First-principles data

double perovskite NaBa$_{2}$ReO$_{6}$ by r2SCAN → ratio of bulk to shear moduli (K/G) 1.75, compressional wave velocity 4.95 km s⁻¹, transverse sound velocity 2.82 km s⁻¹, average sound speed v$_{avg}$ 3.13 km s⁻¹, T$_{Debye}$ 384 K, minimum phonon thermal conductivity 1.0 W/m·K